Calculated properties

When TiCoIrAl in #216 is calculated with DFT (r2SCAN) (remark: metallic, and in good metals electrons carry most of the heat), the Pugh's ductility index (B/G) is 1.94, the speed of sound (longitudinal) is 5.93 km/s, the shear-wave speed cs is 3.27 km/s, the Debye-averaged speed of sound is 3.65 km/s, the ΘD is 457 K and the κL,min is 1.2 W/m·K.

We ran r2SCAN+U on NbVO4 in #109 and found that its effective mass of electrons is 2.70 m₀.

We ran DFT (r2SCAN) on Hf2AuZn16 in R3m and found that its L* (CIELAB colour) is 79, its a* coordinate in CIELAB color space is 1, its CIELAB yellow-blue coordinate b* is -1 and its colour coordinate C* (CIELAB) is 1.

We ran r2SCAN+rVV10 shifted to the HSE06 gap on TlRhBr6 in #12 and found that its index of refraction at 589 nm approximately perpendicular to the bc-plane is 2.47, its refractive index nb at 589 nm is 2.74 and its n (λ = 589 nm, E at 6° to c) is 3.19.

When fresnoite-type (NH4)2V3O8 is calculated with r2SCAN+U+rVV10, the basal-plane hole effective mass is 5.8 m₀.

We ran DFT (r2SCAN) on Ca4Au3As in #139 and found that its computed band gap including spin-orbit coupling is 0.00 eV.

We ran DFT (r2SCAN) on DyNiSb2 in P4/nmm and found that its mass density is 8.73 g/cm³, its E_hull (compound itself excluded from the hull) is 66 meV atom⁻¹ and its density of states at the Fermi level is 0.57 per eV per atom.

When wurtz-stannite Cu2MgSiS4 is calculated with DFT (r2SCAN), the Cu phonon band center is 116 cm^-1, the Mg phonon band center is 245 cm^-1, the Si phonon band center is 384 cm^-1 and the S phonon band center is 277 cm^-1.

We ran r2SCAN with spin–orbit coupling on electrons in the conduction band of lizardite (Mg3Si2O5(OH)4) in #157 and found that its Seebeck coefficient S at T = 900 K and doping concentration 1e+18 cm⁻³ is -552 uV/K, its Seebeck coefficient S at T = 900 K and doping concentration 1e+19 cm⁻³ is -355 uV/K and its Seebeck coefficient S at T = 900 K and doping concentration 1e+20 cm⁻³ is -170 uV/K.

When Sr3CaTe4 in #65 is calculated with r2SCAN+rVV10, the formation enthalpy is -2.00 eV per atom.

We ran HSE06 on a learned potential's paths on interstitial aluminum diffusion in InAlP2 in #115 (ion charge: 3, path: the easiest) and found that its migration energy barrier is 1.67 eV.

We ran HSE06 with spin–orbit coupling on RhBi2 in P-1 and found that its Seebeck coefficient α at 300 K without doping is 6 uV/K, its Seebeck coefficient α at 600 K without doping is 8 uV/K and its Seebeck coefficient α at 900 K without doping is 7 uV/K.

When cubic SiGe(110) with a cubic Ge(110) overlayer, fit 2 is calculated with r2SCAN+rVV10 with HSE06 band edges (remark: this method missed its lab check), the valence band offset (Ge relative to SiGe) is 0.40 eV and the conduction band offset (Ge relative to SiGe) is 0.06 eV.

When the (110) surface plane of Y2CrO6 in #15 (O (out of 4 O) termination above O, Cr, O, 3 O (out of 4 O) and Y) is calculated with DFT (r2SCAN), the filled surface-state level above Ev is 0.47 eV and the mean of the two principal surface stresses (tension positive) is 0.9 N/m.

When GeS2 in #122 is calculated with DFT (r2SCAN) (remark: signs depend on the cell's orientation), the piezoelectric stress constant (e14) is 0.00 C/m² and the piezoelectric stress constant (e36) is 0.15 C/m².

We ran DFT (r2SCAN) on FeNi3B2 in Fmm2 (remark: not the ground state; without LO-TO splitting) and found that its top zone-centre optical mode is 504 cm^-1.

When P63/mmc GaS(0001) on P42/mnm MgF2(100) is calculated with r2SCAN+rVV10, the interfacial work of separation is 0.20 J/m², the minimum atom–atom distance between film and substrate is 3.11 Å and the interface dipole potential is -0.09 eV.

When SiSeS in C2/m is calculated with r2SCAN+rVV10, the closest Si–S contact distance is 2.14 Å and the closest Si–Se contact distance is 2.28 Å.

When Sr2TaN3 in Cmc21 is calculated with DFT (r2SCAN), the electron Fröhlich coupling constant is 1.35, the conduction-band polaron binding energy is 76 meV, the electron polaron mass is 0.70 m₀, the dimensionless Fröhlich hole–phonon coupling constant is 3.70, the binding energy E_pol of a hole polaron is 215 meV and the hole-polaron mass m_pol is 9.8 m₀.

We ran AMSET without the carriers' screening of phonons (r2SCAN's bands fitted to HSE06's, with spin-orbit coupling) on Ag2MgGeTe4 in #82 (temperature: 900, bands: hse06, carriers: holes, doping: 19) and found that its AMSET-predicted Seebeck coefficient α at nh = 10¹⁹ cm⁻³ and T = 900 K is 434 uV/K.

When CoAl2Si in #19 is calculated with DFT (r2SCAN), the mass density is 4.36 g/cm³, the E_hull (compound itself excluded from the hull) is 71 meV atom⁻¹, the atomization energy per atom is 4.43 eV per atom and the density of states at the Fermi level is 0.30 per eV per atom.

We ran AM05 on V2CrSi6 in C222 and found that its density of states within about 0.2 eV of the Fermi energy is 0.575 states/eV per atom.

When cubic Ge(110) on top of orthorhombic Sr3As4(010) is calculated with r2SCAN+rVV10, the interfacial work of separation is 0.955 J/m², the minimum atom–atom distance between film and substrate is 2.46 Å and the interface dipole potential is 1.42 eV.

When an arsenic-on-zinc antisite in chalcopyrite ZnSiAs2 in #122 is calculated with r2SCAN with HSE06 band edges, the N_unpaired (q = +2) is 1, the N_unpaired (q = +1) is 0.00, the N_unpaired (q = 0) is 1 and the N_unpaired (q = -1) is 0.00.